DFT results

## sodium ditellurite (Na2Te2O5) (C2/c), vacant oxygen site (Va_O), site 8f at 0.25 0.25 0.37
r2SCAN with HSE06 band edges results
remark: further charges may be stable
transition level ε(0/2+) measured from the VBM: 1.80 eV
transition level ε(0/2+) measured down from the CBM: 2.28 eV

## sodium lutetium sulfide (NaLuS2) (R-3m), vacant sulfur site (Va_S)
r2SCAN with HSE06 band edges results
remark: further charges may be stable
transition level ε(+/2+) measured from the VBM: 1.81 eV
transition level ε(+/2+) measured down from the CBM: 1.47 eV
transition level ε(0/+) measured from the VBM: 2.62 eV
transition level ε(0/+) measured down from the CBM: 0.66 eV

## α-aluminium oxide, copper interstitial (Cu_i)
PBE0 results
transition level ε(2+/3+) measured from the VBM: 1.16 eV
transition level ε(+/2+) measured from the VBM: 3.17 eV

## Zn2SeS (P3m1), Zn vacancy, site 1a at 0 0 0
r2SCAN with HSE06 band edges results
transition level ε(2-/-) measured from the VBM: 0.89 eV
transition level ε(2-/-) measured down from the CBM: 1.77 eV

## zinc(II) selenide (ZnSe), selenium-on-zinc antisite defect (Se_Zn)
DD-RSH-CAM results
transition level ε(2-/-) measured from the VBM: 2.34 eV
transition level ε(2-/-) measured down from the CBM: 0.71 eV

## Tb3CuSnS7 (P63), substitutional neodymium impurity at the terbium site (Nd_Tb)
r2SCAN with HSE06 band edges results
remark: further charges may be stable; 4f levels left out
transition level ε(0/+) measured from the VBM: 0.17 eV
transition level ε(0/+) measured down from the CBM: 2.40 eV

## FeOCl-type titanium nitride bromide, nitrogen interstitial (N_i)
r2SCAN+rVV10 with HSE06 band edges results
remark: further charges may be stable
transition level ε(-/3+) measured from the VBM: 1.08 eV
transition level ε(-/3+) measured down from the CBM: 0.52 eV

## IGZO (InGaZnO4) (P2/m), defect pair of a vacant indium site and a substitutional lithium impurity at the zinc site (Va_In–Li_Zn), an ordered alloy
r2SCAN meta-GGA results
remark: Li_Zn–v_In(-4) may not be converged; Li_Zn–v_In can rearrange into a lower defect
transition level ε(4-/3-) measured from the VBM: 1.38 eV

## Li5TaO5 (C2/m), Ta on Li's site, site 4i at 0.29 0 0.15
r2SCAN with HSE06 band edges results
remark: further charges may be stable
transition level ε(3+/4+) measured from the VBM: 3.23 eV
transition level ε(3+/4+) measured down from the CBM: 2.14 eV
transition level ε(2+/3+) measured from the VBM: 4.05 eV
transition level ε(2+/3+) measured down from the CBM: 1.32 eV

## RuPS (P21/c), As on S's site
HSE06 hybrid DFT results
transition level ε(-/+) measured from the VBM: 0.30 eV
transition level ε(-/+) measured down from the CBM: 0.94 eV

## PtSiSb (Pbca), Se on Sb's site
HSE06 hybrid DFT results
transition level ε(0/+) measured from the VBM: 0.38 eV
transition level ε(0/+) measured down from the CBM: 0.00 eV

## YIrF6 (R-3), interstitial H
r2SCAN with HSE06 band edges results
transition level ε(-/+) measured from the VBM: 1.55 eV
transition level ε(-/+) measured down from the CBM: 2.94 eV

## beta-SnS (Cmcm), Er on Sn's site
HSE06 hybrid DFT results
remark: By its imaginary polar vibration the perfect crystal would distort at 0 K, and these numbers are for the undistorted form; 4f levels left out
transition level ε(0/+) measured from the VBM: 0.56 eV
transition level ε(0/+) measured down from the CBM: 0.00 eV

## Ba2OSe (Pmn21), F on O's site
HSE06 hybrid DFT results
transition level ε(0/+) measured from the VBM: 2.88 eV
transition level ε(0/+) measured down from the CBM: 0.02 eV

## m-hafnium dioxide, defect pair of the nitrogen interstitial and the nitrogen interstitial (N_i–N_i)
PBE0 results
remark: the host may rearrange around N_i–N_i(-4); N_i–N_i(-4) may not be converged
transition level ε(4-/2-) measured from the VBM: 4.39 eV

## a-Hf12.5Al25O62.5, calcium interstitial (Ca_i), mean over sites
HSE06 hybrid DFT results
remark: this method failed its lab check; a learned potential made the glass; the carrier often lies away from the defect
transition level ε(+/2+) measured from the VBM: 4.81 eV
transition level ε(+/2+) measured down from the CBM: 0.92 eV
transition level ε(0/+) measured from the VBM: 4.74 eV
transition level ε(0/+) measured down from the CBM: 0.99 eV
transition level ε(0/2+) measured from the VBM: 4.77 eV
transition level ε(0/2+) measured down from the CBM: 0.96 eV

## scandium(III) selenide (Sc2Se3) (C2/m), substitutional magnesium impurity at the scandium site (Mg_Sc), site 2d at 0 0.5 0.5
HSE06 hybrid DFT results
transition level ε(-/0) measured from the VBM: 0.01 eV
transition level ε(-/0) measured down from the CBM: 1.39 eV

## Mg2VN3 (Cmc21), N vacancy, site 8b at 0.15 0.18 0.58
DD-RSH-CAM results
remark: further charges may be stable
transition level ε(+/2+) measured from the VBM: 1.43 eV
transition level ε(+/2+) measured down from the CBM: 2.32 eV
transition level ε(0/+) measured from the VBM: 1.96 eV
transition level ε(0/+) measured down from the CBM: 1.79 eV

## Cu3POSe3 (Cm), N on O's site
r2SCAN with HSE06 band edges results
transition level ε(-/0) measured from the VBM: 0.06 eV
transition level ε(-/0) measured down from the CBM: 1.21 eV

## hexagonal boron nitride, defect pair of a substitutional magnesium impurity at the boron site and a substitutional beryllium impurity at the boron site (Mg_B–Be_B)
r2SCAN meta-GGA results
remark: Be_B–Mg_B(0) has rearranged away from the named sites; Be_B–Mg_B(-1) has rearranged away from the named sites
transition level ε(-/0) measured from the VBM: 1.23 eV

## Sr2ScSbO6 (P21/c), W on Sb's site
r2SCAN with HSE06 band edges results
remark: further charges may be stable
transition level ε(-/0) measured from the VBM: 4.52 eV
transition level ε(-/0) measured down from the CBM: 1.19 eV

## CaBi2O4 (C2/m), hydrogen interstitial (H_i)
r2SCAN with HSE06 band edges results
remark: further charges may be stable
transition level ε(0/+) measured from the VBM: 2.70 eV
transition level ε(0/+) measured down from the CBM: 0.21 eV

## wollastonite (CaSiO3) (P-1), Si vacancy, site 2i at 0.23 0.55 0.32
r2SCAN with HSE06 band edges results
remark: further charges may be stable
transition level ε(2-/-) measured from the VBM: 3.45 eV
transition level ε(2-/-) measured down from the CBM: 3.21 eV
transition level ε(3-/2-) measured from the VBM: 4.63 eV
transition level ε(3-/2-) measured down from the CBM: 2.03 eV
transition level ε(4-/3-) measured from the VBM: 5.09 eV
transition level ε(4-/3-) measured down from the CBM: 1.57 eV

## β-Ga2O3 (C2/m), Al on Ga's site next to Ti on Ga's site
HSE06 hybrid DFT results
transition level ε(0/+) measured from the VBM: 3.50 eV
transition level ε(0/+) measured down from the CBM: 0.69 eV